Task: estimate the GGA-PBEsol result for Sc3RhNi2Ge3 (space group Amm2).
Answer: unit cell volume (18 atoms) 276.9 Å³

Q: What does r²SCAN give for MnGaSi (space group I4mm)?
A: The unit cell volume (6 atoms) is 72.54 Å³.

Q: What does GGA-PBEsol give for cubic PtTa3N (space group Pm-3m)?
A: The unit-cell volume is 72.86 Å³ and the number of formula units Z is 1.

Task: estimate the LDA result for triclinic Cd2HgSSe2 (space group P1).
Answer: cell volume (6 atoms) 159.7 Å³

Task: estimate the HSE result for trigonal AlGa5Sb4As2 (space group P3m1).
Answer: conventional cell volume 328.8 Å³ and number of formula units Z 1

Q: What does EAM (force field) give for trigonal AgCo4W3 (space group P3m1)?
A: The conventional cell volume is 115.9 Å³ and the number of atoms in the cell is 8.

Task: estimate the r2SCAN+rVV10 result for BaNi (space group R-3m).
Answer: unit-cell volume (hexagonal axes, 12 atoms) 383.0 Å³ and volume per atom 31.92 Å³

Task: estimate the r2SCAN+SOC result for orthorhombic PtZrGeSi (space group Pmn2_1).
Answer: cell volume V 137.7 Å³ and number of atoms in the cell 8

Q: What does GGA-PBEsol give for orthorhombic Nb3Hf5 (space group Immm)?
A: The unit cell volume is 319.7 Å³ and the number of atoms in the cell is 16.

Q: What does r²SCAN give for tetragonal PtAuCaGe2 (space group I-4m2)?
A: The unit cell volume is 197.0 Å³, the number of atoms in the cell is 10 and the volume per atom is 19.70 Å³.

Q: What does LDA give for tetragonal Al3AgAs2Se2 (space group P-4m2)?
A: The unit cell volume (Z = 1) is 183.3 Å³ and the volume per atom is 22.91 Å³.

Task: estimate the r²SCAN result for Cs2Na2CeO4 (space group C2/m).
Answer: cell volume (Z = 2) 337.0 Å³

Q: What does r²SCAN give for LiGaH4 (space group I41/a)?
A: The cell volume V (Z = 4) is 234.7 Å³.

Task: estimate the GGA-PBEsol result for hexagonal Sc7P3 (space group P6_3mc).
Answer: unit-cell volume (Z = 2) 380.2 Å³ and volume per atom 19.01 Å³

Task: estimate the r²SCAN result for Y2OS2 (space group P21/c).
Answer: cell volume V (20 atoms) 386.4 Å³

Q: What does PET-OMat-S (machine-learned potential) give for hexagonal ZnMn6Ge (space group P-6m2)?
A: The unit cell volume (8 atoms) is 96.13 Å³.

Task: estimate the PET-OMAD-S (machine-learned potential) result for cubic InC (space group Fm-3m).
Answer: unit cell volume 108.8 Å³ and number of formula units Z 4

Task: estimate the r²SCAN result for trigonal NbZrGeC (space group P-3m1).
Answer: cell volume (Z = 2) 123.4 Å³

Q: What does r²SCAN give for trigonal Ga3Sc9O2 (space group P-3m1)?
A: The unit-cell volume (14 atoms) is 248.9 Å³.

Q: What does PBE+D3(BJ) give for orthorhombic SbSI (antimony sulfide iodide) (space group Pnma)?
A: The cell volume (12 atoms) is 345.2 Å³ and the volume per atom is 28.77 Å³.

Task: estimate the HSE result for orthorhombic Tl2KF7 (space group Cmmm).
Answer: unit cell volume (Z = 2) 333.8 Å³ and volume per atom 16.69 Å³

Q: What does r2SCAN+rVV10 give for monoclinic C5H10Ag2N4S2 (space group P2/c)?
A: The unit-cell volume (Z = 2) is 520.7 Å³.

Task: estimate the r²SCAN result for RbTaO3 (space group Amm2).
Answer: volume of the conventional unit cell 132.8 Å³ and number of formula units Z 2

Task: estimate the r²SCAN result for monoclinic CuMnSr4O6 (space group C2/m).
Answer: unit cell volume 351.4 Å³, number of formula units Z 2 and volume per atom 14.64 Å³